fcc Pt(100) deposited on cubic FeS2(100) by r2SCAN+rVV10 (remark: this method failed a lab check: work of separation) -> work of separation 2.76 J/m²
tetragonal Ti4O5(001) deposited on A15 Cr3Si(100) by r2SCAN+rVV10 -> work of separation 3.71 J/m², smallest cross-interface atomic separation 1.97 Å, V_CPD -1.82 eV
cubic MgS(100) deposited on cubic BaZrO3(100) by r2SCAN+rVV10 -> work of separation 0.857 J/m², smallest cross-interface atomic separation 2.13 Å, interfacial dipole shift 0.990 eV
marcasite-type CuSe2(101) deposited on bcc W(100) by r2SCAN+rVV10 -> work of separation 4.51 J/m², smallest cross-interface atomic separation 2.54 Å, V_CPD 0.811 eV
triclinic HfZrO4(101) [baddeleyite (-101)] deposited on trigonal Se(10-10) by r2SCAN+rVV10 -> work of separation 0.50 J/m², smallest cross-interface atomic separation 2.17 Å, interfacial dipole shift 0.16 eV
CsCl-type HoHg(110) deposited on monoclinic SrBi2O4(100) by r2SCAN+rVV10 (remark: this method failed a lab check: work of separation) -> work of separation 1.76 J/m²
Cmcm NbB(111) on P-3m1 La2O2Se(0001) by r2SCAN+rVV10 (remark: this method failed a lab check: work of separation) -> work of separation 1.92 J/m²
Pm-3m FeNi3(100) on Pm-3m CsPbF3(100) by r2SCAN+rVV10 (remark: this method failed a lab check: work of separation) -> work of separation 0.88 J/m²
orthorhombic PdSe2(001) deposited on rhombohedral GeTe(11-20) by r2SCAN+rVV10 -> work of separation 0.35 J/m², smallest cross-interface atomic separation 3.05 Å, interfacial dipole shift 0.15 eV
orthorhombic Ag3Sn(001) deposited on trirutile ZnSb2O6(100) by r2SCAN+rVV10 (remark: this method failed a lab check: work of separation) -> work of separation 1.27 J/m²
Ta(110) deposited on brookite-type TiO2(110) by r2SCAN+rVV10 (remark: this method failed a lab check: a work of adhesion's change between two substrates) -> work of separation 2.61 J/m², W_adh (upper limit 2 × metal surface energy) 2.61 J/m², wetting angle θ 95.0 deg
cubic ZrRh3(100) deposited on α-NdB3O6(10-1) by r2SCAN+rVV10 (remark: this method failed a lab check: work of separation) -> work of separation 1.07 J/m²
rhombohedral NaInS2(10-14) deposited on kesterite Cu2ZnSnS4(001) by r2SCAN+rVV10 -> work of separation 0.785 J/m², smallest cross-interface atomic separation 2.30 Å
Pnma Ni2Si(001) on Pcca BiGaO3(001) by r2SCAN+rVV10 (remark: this method failed a lab check: work of separation) -> work of separation 1.77 J/m²
tetragonal Ni3P(110) deposited on hexagonal Mg(0001) by r2SCAN+rVV10 -> work of separation 2.23 J/m², smallest cross-interface atomic separation 2.44 Å, V_CPD 1.01 eV
I4/mmm TiAl3(112) on P42/mnm RuO2(100) by r2SCAN+rVV10 -> work of separation 4.62 J/m², smallest cross-interface atomic separation 1.76 Å, V_CPD -1.60 eV
hexagonal BaNiO3(10-10) deposited on orthorhombic SiS2(100) by r2SCAN+rVV10 -> work of separation 0.16 J/m², smallest cross-interface atomic separation 3.18 Å, interfacial dipole shift -0.13 eV
fcc Al(111) deposited on bcc Cr(111), coincidence cell 3 by r2SCAN+rVV10 -> work of separation 3.57 J/m², smallest cross-interface atomic separation 2.49 Å, V_CPD 0.292 eV
hexagonal TaS2(0001) deposited on hexagonal Ru(0001) by r2SCAN+rVV10 -> work of separation 2.30 J/m², smallest cross-interface atomic separation 2.34 Å, V_CPD 0.923 eV
fcc Au(111) deposited on orthorhombic Ag2SiO3(010) by r2SCAN+rVV10 (remark: this method failed a lab check: work of separation) -> work of separation 1.47 J/m²
fcc Au(110) deposited on orthorhombic MgB7(010), coincidence cell 2 by r2SCAN+rVV10 (remark: this method failed a lab check: work of separation) -> work of separation 3.02 J/m²
Fm-3m LiF(100) on F-43m CdSe(100) by r2SCAN+rVV10 -> work of separation 0.292 J/m², smallest cross-interface atomic separation 2.51 Å, interfacial dipole shift -0.934 eV
orthorhombic Y4C5(110) deposited on hexagonal WC(11-20) by r2SCAN+rVV10 -> work of separation 2.99 J/m², smallest cross-interface atomic separation 1.47 Å, V_CPD -1.20 eV
Pt(001) deposited on BeAl2O4(101) by r2SCAN+rVV10 (remark: this method failed a lab check: a work of adhesion's change between two substrates) -> work of separation 1.69 J/m², W_adh (upper limit 2 × metal surface energy) 1.69 J/m², wetting angle θ 109 deg
trigonal SrZn2As2(0001) deposited on hexagonal CdS(0001)A by r2SCAN+rVV10 -> work of separation 0.92 J/m², smallest cross-interface atomic separation 2.54 Å, interfacial dipole shift 0.32 eV
I4/mmm Hf3Te2(001) on Fm-3m LaH2(110) by r2SCAN+rVV10 -> work of separation 0.890 J/m², smallest cross-interface atomic separation 3.13 Å, V_CPD 2.35 eV
Fm-3m Co2FeAl(111) on P63/mmc MoSe2(0001) by r2SCAN+rVV10 (remark: this method failed a lab check: work of separation) -> work of separation 1.33 J/m²
fcc Au(111) deposited on hexagonal La(0001) by r2SCAN+rVV10 -> work of separation 2.98 J/m², smallest cross-interface atomic separation 2.96 Å, V_CPD 1.88 eV
cubic Cu3VS4(110) deposited on rhombohedral RbLaO2(10-14), coincidence cell 2 by r2SCAN+rVV10 -> work of separation 0.875 J/m², smallest cross-interface atomic separation 1.80 Å, interfacial dipole shift 3.09 eV
hexagonal Hf(10-10) deposited on hexagonal ZnO(10-10) by r2SCAN+rVV10 (remark: this method failed a lab check: work of separation) -> work of separation 3.95 J/m²
tetragonal Ga2Te5(100) deposited on orthorhombic TaVO5(100) by r2SCAN+rVV10 -> work of separation 0.103 J/m², smallest cross-interface atomic separation 2.87 Å, interfacial dipole shift -0.479 eV
Na(110) deposited on Ti-ended Ti2GaC(0001) by r2SCAN+rVV10 -> work of separation 1.41 J/m², W_adh (upper limit 2 × metal surface energy) 0.53 J/m², wetting angle θ 0 deg, interfacial distance 2.91 Å